Simulation summary

formula  space group  functional  bulk modulus [GPa]
Mo3Ag  No. 221  DFT (r2SCAN)  236
rock-salt tin arsenide  No. 225  PET-OMat-S (machine-learned potential)  66